Calculated properties

CdAc₂K₃O₆ in C2/m, monoclinic by r2SCAN meta-GGA → formation energy -2.17 eV per atom
ScAl in I-4 by r2SCAN meta-GGA → formation energy -0.43 eV per atom
AlBr₂I in C2/m, monoclinic by DFT-LDA (remark: doubtful: it includes the strain energy of another functional's geometry) → formation energy -1.31 eV per atom
MgZr6O12 in R-3 by r²SCAN+rVV10 → formation energy -3.57 eV per atom